Computed values

* SiSSe (space group No. 65), at 4 GPa: rev-vdW-DF2 first-shell Si bond distance (max.) 2.289 angstrom, volume change -13.65 %